DFT results

Mg3RhCd2 in P4/mmm; optPBE-vdW; unit cell volume 114.9 Å³; number of atoms in the cell 6; volume per atom 19.15 Å³
SrNiCu2 in R3m; HSE; unit cell volume (hexagonal axes) 234.7 Å³; number of formula units Z 3
SbSeI in Pnma; PET-OMAD-S+D3(BJ) (machine-learned potential); unit cell volume 337.3 Å³; number of formula units Z 4; volume per atom 28.11 Å³
IrCo3 in P-6m2; SCAN; unit cell volume (4 atoms) 46.33 Å³
AgSn4Se5 in I4/m; r2SCAN+rVV10; unit cell volume (20 atoms) 502.8 Å³
Ca2ZnRu2 in C2/m; PET-OMat-S (machine-learned potential); unit cell volume 209.4 Å³; number of formula units Z 2
HfTiTa2Al3 in P-6m2; r²SCAN; unit cell volume 120.2 Å³; number of formula units Z 1; volume per atom 17.17 Å³
Cu2Ni2Fe5O12 in C2/m; r²SCAN; unit cell volume (84 atoms) 876.1 Å³; volume per atom 10.43 Å³
Ag6HfF12 in R-3; r2SCAN+rVV10; unit cell volume (hexagonal axes, Z = 3) 852.7 Å³
Rb2GaH5 in I4mm; r²SCAN; unit cell volume (Z = 2) 291.4 Å³
AlW3 in R-3m; MACE-MPA-0 (machine-learned potential); unit cell volume (hexagonal axes, 12 atoms) 188.4 Å³
La4AlGa3 in C2/m; r²SCAN; unit cell volume 409.0 Å³; number of atoms in the cell 16; volume per atom 25.56 Å³
rock-salt AgBr in Fm-3m; r²SCAN; unit cell volume 193.4 Å³; number of formula units Z 4
Pb3CdSe4 in C2/m; MACE-MPA-0 (machine-learned potential); unit cell volume 454.9 Å³; number of atoms in the cell 16; volume per atom 28.43 Å³
PtSn4 in Ccce; r²SCAN; unit cell volume (20 atoms) 479.0 Å³; volume per atom 23.95 Å³
KNaF2 in R-3m; GGA-PBE; unit cell volume (hexagonal axes, 12 atoms) 194.9 Å³; volume per atom 16.25 Å³
SrGeSSe in P4/mmm; DFT-LDA; unit cell volume (4 atoms) 96.46 Å³
half-Heusler ThRhSb; r²SCAN; unit cell volume (Z = 4) 301.2 Å³
Hf3Al in Pmmn; MACE-MPA-0 (machine-learned potential); unit cell volume 162.6 Å³; number of atoms in the cell 8
ordered Ta0.5Nb0.5Au4 in Cmmm; HISS; unit cell volume 348.1 Å³; number of atoms in the cell 20
RbKUBr6 in P-31c; r2SCAN+U; unit cell volume 768.1 Å³; number of formula units Z 2; volume per atom 42.67 Å³
Ti8Fe3Ni in P422; r²SCAN; unit cell volume 178.3 Å³; number of atoms in the cell 12
ordered Zr0.5Ti0.5O2 in P-4m2; GGA-PBEsol; unit cell volume 62.14 Å³; number of atoms in the cell 6; volume per atom 10.36 Å³
Ba2RuO6 in Imm2; r²SCAN; unit cell volume 527.0 Å³; number of formula units Z 4